Calculated properties

C14H12CoN4O2 in C2/c
functional: DFT-HSE06
calculated minimum vertical gap between the valence and conduction bands: 4.05 eV

HfZrO4 in Pc, La on Zr's site next to Y on Hf's site, an ordered alloy
functional: DFT-HSE06
remark: the host may rearrange around La_Zr–Y_Hf(+1)
(+/0) donor level above the valence band: 0.65 eV
(+/0) donor level below the conduction band: 4.93 eV

Cs₂TlAsTe₃(210) surface in P2₁3, no. 198
functional: r2SCAN+rVV10
remark: perhaps lowered by a distortion
surface formation energy: 0.28 J/m^2

Mg₂Hf₂Pt₃ in R3̄m, no. 166, Zr_Hf center, on 1 of 8 sublattice sites
functional: DFT-r2SCAN
density of electronic states g(E) within roughly 0.4 eV on either side of the Fermi level: 0.422 states/eV per atom

La₂AuO₄ in Cmce, no. 64
functional: DFT-r2SCAN
average Bader volume of La: 18.4 Å³
average Bader volume of Au: 20.4 Å³
average Bader volume of O: 13.2 Å³

SrZnSb2 in Pnma
functional: DFT-PBEsol
E_form: -0.58 eV atom⁻¹

BaAgGe₂ in Cmcm, no. 63
functional: DFT-r2SCAN
imaginary part of the interband dielectric function at 3 eV: 10
imaginary part of the interband dielectric function at 5 eV: 6.4

Fe₃Al₂Si in P4/mmm, no. 123
functional: DFT-r2SCAN
total magnetic moment per atom: 0.38 Bohr magnetons per atom

Hf₂O in Pnnm, no. 58
functional: DFT-r2SCAN
E_form: -1.88 eV atom⁻¹

BaCuAlGe₂ in I4̄m2, no. 119
functional: DFT-r2SCAN
average Ba Bader charge: 1.20 e
average Cu Bader charge: -0.14 e
average Al Bader charge: 1.54 e
average Ge Bader charge: -1.30 e

Be₁₅RuO₁₆(001) surface in Cm, no. 8
functional: DFT-r2SCAN
surface formation energy: 1.15 J/m^2

PbCrF₅ in C2/c, no. 15
functional: r2SCAN+U shifted to the HSE06 gap
refractive index (589 nm, 18° from c): 1.63
n (E ∥ b, λ = 589 nm): 1.65
refractive index for 589 nm light polarised at an angle of 36° to the a-axis: 1.68

Mg4B6O12S in I-43m
functional: DFT-r2SCAN
bulk modulus: 176 GPa

CoNi3Al4 in P4/mmm, Au substituting for Co, 1 in 8
functional: optB88-vdW
remark: doubtful: it includes the strain energy of another functional's geometry
ΔE_sub: 1.20 eV

PaSc₂Os₃ in P3̄m1, no. 164
functional: DFT-r2SCAN
principal component of the electric field gradient at the scandium site: -0.10 ×10²¹ V/m²
asymmetry parameter of the electric field gradient at Sc: 0.00
unsigned quadrupole coupling constant (QCC) of Sc: 0.538 MHz
highest Sc NQR frequency: 0.115 MHz

Ag2ZnSiTe4 in I-4, electrons
functional: r2SCAN + spin-orbit coupling
remark: The undoped crystal's own electrons and holes change the coefficient by 10 μV/K or more up to 10¹⁸ per cm³ at 900 K, and the second set's often at heavier doping and lower temperature too. Those values hang on the gap, and on giving electrons and holes the same relaxation time. r2SCAN usually makes a gap too narrow. HSE06 gives these bands a gap of 1.38 eV
Seebeck coefficient (1e+18 cm⁻³ doping, 300 K): -259 uV/K
Seebeck coefficient (1e+19 cm⁻³ doping, 300 K): -145 uV/K
Seebeck coefficient (1e+20 cm⁻³ doping, 300 K): -79 uV/K
Seebeck coefficient (1e+21 cm⁻³ doping, 300 K): -36 uV/K

Ca2CdSnBr8 in P2/m
functional: r2SCAN+rVV10 shifted to the HSE06 gap
refractive index for 589 nm light polarised at an angle of 39° to the a-axis: 2.02
refractive index (589 nm, 39° from c): 2.06
n (E ∥ b, λ = 589 nm): 2.08

La2CuRhO6 in P21/c
functional: DFT-r2SCAN
saturation magnetic polarisation Js: 0.19 T
spin polarization at EF: -100 %

LiIrS2 in P-3m1
functional: DFT-PBEsol
remark: without LO-TO splitting
highest phonon wavenumber at q = 0 (without LO–TO splitting): 352 cm-1

V₂CrPd₉ in P4/mmm, no. 123
functional: DFT-r2SCAN
shortest V–Pd bond length: 2.69 Å
first-neighbor distance r(Pd–Pd): 2.73 Å
shortest Cr–Pd bond length: 2.74 Å

C15 NpFe₂ in Fd3̄m, no. 227
functional: DFT-r2SCAN
average Bader volume of Np: 19.9 Å³
average Bader volume of Fe: 13.7 Å³

C₆H₁₂CoN₈O₈ in P1̄, no. 2
functional: r2SCAN+rVV10
energy above the convex hull: 386 meV atom⁻¹
cohesive energy Ec: 4.36 eV atom⁻¹
density: 1.84 g/cc

Fe13CoIr2 in P4/mmm
functional: DFT-PBEsol
polycrystalline Poisson's ratio ν (Hill average): 0.295
polycrystalline longitudinal sound velocity: 5.640 km s⁻¹
aggregate shear-wave velocity VS: 3.040 km s⁻¹
elastic Debye temperature θD: 446.7 K

Mg₁₄ZnVO₁₆ in Pmmm, no. 47
functional: r2SCAN+U
E_form: -2.90 eV atom⁻¹

Sc₂NiAl in Pmm2, no. 25, neutral V_Sc center (14-fold site), supercell size: 32 atoms
functional: DFT-r2SCAN
density of electronic states g(E) within roughly 0.4 eV on either side of the Fermi level: 0.616 states/eV per atom

KCo₄Ga₅ in P4/nmm, no. 129
functional: r2SCAN+rVV10
total magnetic moment per atom: 0.00 Bohr magnetons per atom

CaVMoO6 in Cc
functional: r2SCAN+U
slope of Eg versus pressure: -10.9 meV/GPa
calculated volume deformation potential of the band gap aV: 1.06 eV
calculated hydrostatic deformation potential of the lowest direct gap (dE/d ln V): 0.76 eV
d(log moment)/d(log volume): 0.19
hydrostatic bulk modulus: 97.1 GPa

Sn₅Se₄Te in I4/mmm, no. 139
functional: DFT-r2SCAN
density: 6.081 g/cc
⟨dNN⟩: 3.002 Å
lattice parameter a: 4.315 Å
c lattice constant: 30.42 Å
average distance from the Sn site to its 6 nearest neighbors: 3.049 Å

La₂Ag₂Al in Immm, no. 71
functional: DFT-PBEsol
density: 7.039 g/cc
⟨dNN⟩: 2.902 Å
lattice parameter a: 4.525 Å
length of lattice vector b: 5.920 Å
c lattice constant: 9.167 Å
average distance from the La site to its 15 nearest neighbors: 3.491 Å

Ba₃V₂Se₈ in R3̄m, no. 166
functional: r2SCAN+rVV10 shifted to the HSE06 gap
n(0): 2.83
electronic dielectric constant: 8.02
refractive index at a wavelength of 589 nm: 3.49
optical birefringence (λ → ∞): 0.096
birefringence Δn at 589 nm: 0.320
threshold energy for direct absorption of 1 per micrometer: 1.75 eV

PrTeCl in P4/nmm
functional: r2SCAN + spin-orbit coupling
remark: The undoped crystal's own electrons and holes change the coefficient by 10 μV/K or more up to 10¹⁸ per cm³ at 600 K and up to 10¹⁹ at 900 K, and the second set's often at heavier doping and lower temperature too. Those values hang on the gap, and on giving electrons and holes the same relaxation time. r2SCAN usually makes a gap too narrow. In the DFT code and without spin-orbit coupling, HSE06 gives these bands a gap of 1.01 eV
undoped electrical conductivity over relaxation time at 300 K: 0.00020 ×10¹⁸ per Ω m s
undoped electrical conductivity over relaxation time at 600 K: 0.043 ×10¹⁸ per Ω m s
undoped electrical conductivity over relaxation time at 900 K: 0.33 ×10¹⁸ per Ω m s

hexagonal delafossite CuScO₂, F_O center, at the chemical potential limit most favorable to the defect
functional: r2SCAN with HSE06 band edges
remark: further charges may be stable
energy of formation for net charge +1 with the electron chemical potential at the VBM: 0.30 eV
energy of formation for net charge 0 with the electron chemical potential at the VBM: 2.88 eV
energy of formation for net charge -1 with the electron chemical potential at the VBM: 5.32 eV